Task: estimate the the study of a defect (r2SCAN, along one configuration coordinate) result for an As atom occupying a F lattice site (AsF) in pyrite-type magnesium fluoride.
Answer: defect emission linewidth (FWHM) at T = 300 K 0.98 eV and defect electron-phonon coupling strength (Huang-Rhys S) 74.7